{"compound": "Sc₂IrGa₈", "space_group": "P4/mmm", "system": "(113) facet", "method": "RPBE", "remark": "on (113), next to Ga and Sc", "activation barrier Ea for N₂(ads) dissociation calculated with the RPBE functional [eV]": 2.01, "RPBE activation energy for N₂ dissociation from the gas phase [eV]": 1.80, "RPBE dissociative adsorption energy of N₂ (adjacent fragments) [eV]": 0.17, "RPBE transition-state energy for N₂ dissociation [eV]": 1.795}